Computed values

[BEEF-vdW] NiSi (P63/mmc): min. optical phonon freq. at Γ (imag. as negative) = 168.5 cm^-1
[DFT (PBEsol)] hexagonal NiBaAs (P-6m2, no. 187): min. optical phonon freq. at Γ (imag. as negative) = 95.87 cm^-1
[DFT (PBEsol)] monoclinic BiCuSrSe3 (P2_1/m, no. 11): min. optical phonon freq. at Γ (imag. as negative) = 35.86 cm^-1
[PET-OMAD-S (machine-learned potential)] orthorhombic PdCa3As4 (Immm, no. 71), in the Sr3PdAs4 lattice: min. optical phonon freq. at Γ (imag. as negative) = 36.00 cm^-1
[MACE-MPA-0+D3(BJ) (machine-learned potential)] tetragonal Sr4PBiO (I4mm, no. 107): min. optical phonon freq. at Γ (imag. as negative) = 52.16 cm^-1
[PET-OMAD-S (machine-learned potential)] monoclinic W2Sr2N5 (C2/m, no. 12): min. optical phonon freq. at Γ (imag. as negative) = -58.93 cm^-1
[HSE06+D3] orthorhombic elemental sulfur (Cmme, no. 67), under 0.5 GPa pressure: min. optical phonon freq. at Γ (imag. as negative) = 37.16 cm^-1
[MACE-MPA-0 (machine-learned potential)] wurtzite CdO (P63mc): min. optical phonon freq. at Γ (imag. as negative) = 55.13 cm^-1
[r2SCAN meta-GGA] cubic SrBaFr2F6 (Fm-3m, no. 225), (111) plane strained biaxially by +2%: min. optical phonon freq. at Γ (imag. as negative) = -62.08 cm^-1
[DFT (PBEsol)] tetragonal Ti2Sr2Sb2OF2 (I4/mmm, no. 139), under biaxial strain of +2.25% in the (001) plane, other dimensions fixed: min. optical phonon freq. at Γ (imag. as negative) = 68.49 cm^-1
[DFT (PBEsol)] Zn2Cd2Se2TeS (P1): min. optical phonon freq. at Γ (imag. as negative) = 48.85 cm^-1
[r2SCAN meta-GGA] Sr2N2F (C2/c): min. optical phonon freq. at Γ (imag. as negative) = 101.2 cm^-1
[r2SCAN meta-GGA] trigonal Zn2InNi2Ca (P-3m1, no. 164), in the CaNi2AgZn2 lattice: min. optical phonon freq. at Γ (imag. as negative) = 103.5 cm^-1
[DFT (PBEsol)] TlMgGaCl6 (P312): min. optical phonon freq. at Γ (imag. as negative) = 39.16 cm^-1, average high-frequency dielectric constant = 3.346, directionally averaged long-wavelength refractive index = 1.829, birefringence Δn (n_e − n_o) = 0.010
[r2SCAN meta-GGA] CoPdNi2 (R3m), +2.4% biaxial strain in the (0001) plane, other dimensions held: min. optical phonon freq. at Γ (imag. as negative) = 70.15 cm^-1
[HSE06 hybrid DFT] Ba5Mg (P4/mmm): min. optical phonon freq. at Γ (imag. as negative) = 26.91 cm^-1